PET-OMat-S+D3(BJ) (machine-learned potential) run on rock-salt BaSe in Fm-3m finished: cell volume V (8 atoms) = 288.6 Å³
GGA-PBEsol run on Ba5Zn4Cd2 in Amm2 finished: cell volume V (Z = 2) = 674.5 Å³
r²SCAN run on orthorhombic SrZr2O5 in Cmcm finished: cell volume V = 465.3 Å³, number of formula units Z = 4
GGA-PBE run on monoclinic ScInAlN3 in C2/m finished: cell volume V = 266.0 Å³, number of formula units Z = 4
LDA run on orthorhombic Al2Sn2Se3S in Fmm2 finished: cell volume V (32 atoms) = 772.2 Å³
rVV10 run on monoclinic ZrPtS2Se2 in C2/m finished: cell volume V = 279.2 Å³, number of atoms in the cell = 12
r²SCAN run on tetragonal Co6LiZnGa4 in I4/mmm finished: cell volume V = 271.7 Å³, number of formula units Z = 2
EAM (force field) run on cubic ZrTiMoPd in F-43m finished: cell volume V = 288.9 Å³, number of atoms in the cell = 16
r2SCAN+rVV10 run on monoclinic Hg2BeBr2Cl2 in C2 finished: cell volume V (Z = 2) = 362.7 Å³, volume per atom = 25.91 Å³
PET-OMAD-S (machine-learned potential) run on hexagonal HfN in P6_3/mmc finished: cell volume V = 45.37 Å³, number of atoms in the cell = 4, volume per atom = 11.34 Å³
r²SCAN run on monoclinic Li2Mg2US6 in C2/m finished: cell volume V = 436.9 Å³, number of atoms in the cell = 22
PBE+D3(BJ) run on hexagonal TaWS2Se2 in P-6m2 finished: cell volume V (Z = 1) = 115.5 Å³
PET-OMAD-S (machine-learned potential) run on low-temperature monoclinic BaBiO3 in P2_1/c finished: cell volume V = 328.5 Å³, number of atoms in the cell = 20
revPBE run on orthorhombic BaLa2In2Se7 in Pbam finished: cell volume V = 701.8 Å³, number of atoms in the cell = 24
r2SCAN+rVV10 run on cubic La3InBr3 in Pm-3m finished: cell volume V = 241.6 Å³, number of formula units Z = 1
PET-OMat-S (machine-learned potential) run on tetragonal BaZnSiGe2 in I4mm finished: cell volume V = 224.1 Å³, number of atoms in the cell = 10, volume per atom = 22.41 Å³
GGA-PBEsol run on orthorhombic ScAgZnSn in Pmmm finished: cell volume V = 74.40 Å³, number of atoms in the cell = 4
rVV10 run on trigonal VMoSSe3 in P3m1 finished: cell volume V (6 atoms) = 122.6 Å³
r²SCAN run on trigonal Sc3In4GaBAl3N12 in P3 finished: cell volume V = 302.1 Å³, number of formula units Z = 1
r²SCAN run on Na3GeTaSi3O12 in Ia-3 finished: cell volume V (160 atoms) = 1691 Å³
r2SCANh run on orthorhombic La3BN4 in Pnma finished: cell volume V (Z = 4) = 493.8 Å³
GFN1-xTB (tight binding) run on gamma-CuBr finished: cell volume V = 196.0 Å³, number of formula units Z = 4, volume per atom = 24.50 Å³
HISS run on CsRb2MnO4 in I-4 finished: cell volume V (Z = 2) = 369.5 Å³
r²SCAN run on sinoite (Si2N2O) finished: cell volume V = 237.4 Å³, number of formula units Z = 4